First-principles data

Task: estimate the PBE0 result for a F–H defect pair (F$_\text{O}$–H$_\text{i}$) in sapphire (Al$_2$O$_3$).
Answer: (+2/0) charge transition level above the VBM 5.31 eV and (0/−2) charge transition level above the VBM 8.11 eV

Q: What does DFT-r2SCAN give for Sc3PtGa2 (P4/mmm)?
A: The E$_{form}$ is -0.87 eV per atom.

Task: estimate the DD-RSH-CAM result for Te-site Si in rhombohedral GeTe (remark: further charges may be stable).
Answer: acceptor ionization energy (0/−1) 0.00 eV, (0/−1) charge transition level below the CBM 0.56 eV, (−1/−2) charge transition level above the VBM 0.00 eV and (−1/−2) charge transition level below the CBM 0.56 eV

Q: What does r²SCAN + SOC give for LaMn2Si2 (I4/mmm)?
A: The magnetocrystalline anisotropy coefficient is 0.50 MJ/m³ and the MCA energy is 0.14 meV per magnetic atom.